Computed values

DFT (r2SCAN) predicts that V6Mo5Ni (Immm) has an average QTAIM atomic volume of V of 10.6 Å^3, an average QTAIM atomic volume of Mo of 17.6 Å^3 and an average QTAIM atomic volume of Ni of 15.2 Å^3.

DFT (r2SCAN) gives InGaF6 (#163) a me* (DOS) of 0.50 mₑ, an effective density of states in the conduction band at 300 K of 8.8e+18 cm⁻³, a gap to the next-higher conduction band of 1.79 eV, a hole eff. mass of 12 mₑ, a valence-band density-of-states effective mass of 14 mₑ and a 300 K effective density of valence-band states NV of 1.3e+21 cm⁻³.

r2SCAN+rVV10 gives As4S4 (C2/c) an average on-site harmonic force constant for arsenic of 168 N/m and an average on-site harmonic force constant for sulfur of 143 N/m.

SevenNet-l3i5 (machine-learned potential) predicts that NbNi3 (#194) (remark: without LO-TO splitting) has a maximum zone-center phonon frequency (no LO-TO splitting) of 249 cm-1.

DFT (r2SCAN) predicts that Li3CeBi2 (#164) has a largest local spin moment inside an integration sphere of 1.08 μB.

DFT (r2SCAN) gives ZrTaAl2 (Pnma) a minimum Al–Al interatomic distance of 2.61 angstrom, a first-neighbor distance r(Ta–Al) of 2.76 angstrom and a first-neighbor distance r(Zr–Al) of 2.81 angstrom.

r2SCAN+U gives ZnNiF6 (#148) (600 K) a frequency at which the normalised accumulated lattice thermal conductivity for 100 nm crystallites reaches 50% of 70 cm-1 and a frequency at which the normalised accumulated lattice thermal conductivity for 100 nm crystallites reaches 90% of 155 cm-1.

DFT (PBEsol) gives TaCu3 (P63/mmc) an electronic DOS in a window of about ±0.2 eV centered on the Fermi energy of 0.812 states/eV per atom.

DFT (r2SCAN) predicts that YGe2 (#141) has an electronic DOS in a window of about ±0.2 eV centered on the Fermi energy of 0.323 states/eV per atom.

DFT (r2SCAN) gives Zr4InAsN2 (#187) a first-neighbor distance r(Zr–N) of 2.28 angstrom, a first-neighbor distance r(Zr–As) of 2.71 angstrom and a first-neighbor distance r(Zr–In) of 3.13 angstrom.

r2SCAN + spin-orbit coupling gives electrons in PtSnS (Pca21) (remark: The undoped crystal's own electrons and holes change the coefficient by 10 μV/K or more up to 10¹⁹ per cm³ at 900 K, and the second set's often at heavier doping and lower temperature too. Those values hang on the gap, and on giving electrons and holes the same relaxation time. r2SCAN usually makes a gap too narrow. HSE06 gives these bands a gap of 1.03 eV) a thermopower at 900 K for a doping level of 1e+18 cm⁻³ of -300 μV K⁻¹, a thermopower at 900 K for a doping level of 1e+19 cm⁻³ of -428 μV K⁻¹, a thermopower at 900 K for a doping level of 1e+20 cm⁻³ of -259 μV K⁻¹ and a thermopower at 900 K for a doping level of 1e+21 cm⁻³ of -122 μV K⁻¹.

r2SCAN + spin-orbit coupling predicts that electrons in Zn3InGaO6 (R3m) has a maximum S²σ/τ at 300 K of 1.9 ×10¹⁰ W/(m K² s), a maximum S²σ/τ at 600 K of 5.3 ×10¹⁰ W/(m K² s) and a maximum S²σ/τ at 900 K of 9.6 ×10¹⁰ W/(m K² s).